Calculated properties

Within r2SCAN+U+rVV10, trigonal Cs2LiNiBr6 in P-3m1 is found to have a site moments (Ni) of 1.43 μB and a site moments (Br) of -0.05 μB.